Simulation summary

hybrid DFT (HSE06) gives Ti2W8Se13S16 (space group P-1) a calculated VBM–CBM gap of 1.09 eV.
optB86b-vdW predicts that Cr5Al (space group Cmmm) (remark: doubtful) has a calculated VBM–CBM gap of 0.00 eV.
hybrid DFT (HSE06) predicts that SnGe3Se4 (space group R3m) has a calculated VBM–CBM gap of 0.48 eV.
SCAN gives NaGaAsH (space group P6_3mc) a calculated VBM–CBM gap of 1.67 eV.
hybrid DFT (HSE06) gives Ca4Zr3O10 (space group I4/mmm) (at 6 GPa) a calculated VBM–CBM gap of 4.77 eV.
hybrid DFT (HSE06) predicts that Zr2ON2 (space group P1) has a calculated VBM–CBM gap of 2.91 eV.
DFT (r2SCAN) predicts that Au5CoCu4Bi2 (space group Cm) (at the lattice parameters of Ni5CoCu4Bi2) (remark: doubtful: it relaxed to a cell whose proportions differ from the given one's by over 8%) has a calculated VBM–CBM gap of 0.00 eV.
GFN1-xTB (tight binding) gives Mo3S3Se2Te (space group P3m1) (remark: doubtful: it relaxed to a cell whose proportions differ from the given one's by over 8%) a calculated VBM–CBM gap of 0.22 eV.